{"formula": "AgZnInSe3", "sg": "Cm, monoclinic", "case": "point defect Ag(Zn)", "xc": "r2SCAN+rVV10 with HSE06 band edges", "(0/1-) defect level above the top of the valence band [eV]": 0.26, "(0/1-) defect level below the bottom of the conduction band [eV]": 0.69}
{"formula": "2H-WSe2", "sg": "P63/mmc", "case": "Mo on W's site next to P on Se's site", "xc": "r²SCAN", "(0/1-) defect level above the top of the valence band [eV]": 0.07}
{"formula": "ordered Mg0.5Cd0.5O", "sg": "R3m, rhombohedral", "case": "point defect V(O), at (0, 0, 0.89), Wyckoff 3a", "xc": "HSE06", "remark": "further charges may be stable", "(2+/1+) defect level above the top of the valence band [eV]": 0.79, "(2+/1+) defect level below the bottom of the conduction band [eV]": 1.38, "(1+/0) defect level above the top of the valence band [eV]": 0.95, "(1+/0) defect level below the bottom of the conduction band [eV]": 1.22}
{"formula": "CuAu-ordered copper aluminium disulphide", "case": "point defect V(S)", "xc": "r2SCAN with HSE06 band edges", "(2+/0) defect level above the top of the valence band [eV]": 0.39, "(2+/0) defect level below the bottom of the conduction band [eV]": 2.37, "(0/1-) defect level above the top of the valence band [eV]": 1.74, "(0/1-) defect level below the bottom of the conduction band [eV]": 1.02}
{"formula": "ScAl3C3", "sg": "P6_3/mmc, hexagonal", "case": "point defect B(C), 4f site at (1/3, 2/3, 0.09)", "xc": "HSE06", "(0/1-) defect level above the top of the valence band [eV]": 0.00, "(0/1-) defect level below the bottom of the conduction band [eV]": 0.74}
{"formula": "Sr2Sb2O2Se3", "sg": "C2/m, monoclinic", "case": "point defect N(O)", "xc": "HSE06", "remark": "By its imaginary polar vibration the perfect crystal would distort at 0 K, and these numbers are for the undistorted form", "(0/1-) defect level above the top of the valence band [eV]": 0.00, "(0/1-) defect level below the bottom of the conduction band [eV]": 1.16}
{"formula": "M-yttrium orthoniobate", "case": "point defect O(i)", "xc": "HSE06", "remark": "further charges may be stable", "(2+/0) defect level above the top of the valence band [eV]": 0.72, "(2+/0) defect level below the bottom of the conduction band [eV]": 4.51, "(0/2-) defect level above the top of the valence band [eV]": 2.80, "(0/2-) defect level below the bottom of the conduction band [eV]": 2.44}
{"formula": "ZnAl2GeN4", "sg": "I-42m, tetragonal", "case": "point defect Ni(Zn)", "xc": "HSE06", "(1+/0) defect level above the top of the valence band [eV]": 0.93, "(1+/0) defect level below the bottom of the conduction band [eV]": 3.30, "(0/1-) defect level above the top of the valence band [eV]": 3.49, "(0/1-) defect level below the bottom of the conduction band [eV]": 0.74}
{"formula": "ferroelectric orthorhombic hafnium dioxide", "case": "nearest-neighbor V(Hf)–Si(Hf) pair", "xc": "PBE0", "remark": "the host may rearrange around Si_Hf–v_Hf(0); the host may rearrange around Si_Hf–v_Hf(-2)", "(0/2-) defect level above the top of the valence band [eV]": 2.15}
{"formula": "a-O0.625Al0.25Si0.125", "case": "point defect H(O), avg. over sites", "xc": "HSE06", "remark": "this method failed its lab check; a learned potential made the glass; HSE06 spreads holes too much in silica", "(1+/0) defect level above the top of the valence band [eV]": 5.01, "(1+/0) defect level below the bottom of the conduction band [eV]": 0.73, "(0/1-) defect level above the top of the valence band [eV]": 4.14, "(0/1-) defect level below the bottom of the conduction band [eV]": 1.60}
{"formula": "BaZnAsF", "sg": "P4/nmm, tetragonal", "case": "point defect V(F)", "xc": "HSE06", "(1+/0) defect level above the top of the valence band [eV]": 0.99, "(1+/0) defect level below the bottom of the conduction band [eV]": 0.01}
{"formula": "6H-zinc(II) sulfide", "case": "point defect V(S), Wyckoff site 2b, x = 1/3, y = 2/3, z = 0.29", "xc": "r2SCAN with HSE06 band edges", "(2+/0) defect level above the top of the valence band [eV]": 1.62, "(2+/0) defect level below the bottom of the conduction band [eV]": 1.77, "(0/1-) defect level above the top of the valence band [eV]": 2.96, "(0/1-) defect level below the bottom of the conduction band [eV]": 0.43, "(1-/2-) defect level above the top of the valence band [eV]": 3.00, "(1-/2-) defect level below the bottom of the conduction band [eV]": 0.39}
{"formula": "amorphous SiO2", "case": "Y on Si's site, mean over sites", "xc": "HSE06", "remark": "this method failed its lab check; a learned potential made the glass; HSE06 spreads holes too much in silica", "(0/1-) defect level above the top of the valence band [eV]": 2.47, "(0/1-) defect level below the bottom of the conduction band [eV]": 5.02}
{"formula": "amorphous HfAl2O5", "case": "I on O's site, mean over sites", "xc": "HSE06", "remark": "this method failed its lab check; a learned potential made the glass", "(0/1-) defect level above the top of the valence band [eV]": 4.84, "(0/1-) defect level below the bottom of the conduction band [eV]": 0.89, "(1+/1-) defect level above the top of the valence band [eV]": 4.85, "(1+/1-) defect level below the bottom of the conduction band [eV]": 0.88}
{"formula": "Cd4BeSe5", "sg": "I-4, tetragonal", "case": "point defect H(i)", "xc": "HSE06", "(1+/1-) defect level above the top of the valence band [eV]": 1.71, "(1+/1-) defect level below the bottom of the conduction band [eV]": 0.26}
{"formula": "silver indium disulfide", "sg": "Pna2_1, orthorhombic", "case": "point defect V(S), at (0.09, 0.13, 0.38), Wyckoff 4a", "xc": "HSE06", "(2+/0) defect level above the top of the valence band [eV]": 0.62, "(2+/0) defect level below the bottom of the conduction band [eV]": 0.99}